Simulation summary

Task: estimate the DFT (r2SCAN) result for intermetallic Ba₄Pt in Pm-3m, no. 221.
Answer: Pt-site V_zz 0.00 ×10²¹ V/m²

Task: estimate the DFT (r2SCAN) result for intermetallic Ba₃Ag₄ in C2/m, no. 12.
Answer: mean Bader basin volume V_Bader of Ba 32.4 Å³ and mean Bader basin volume V_Bader of Ag 34.6 Å³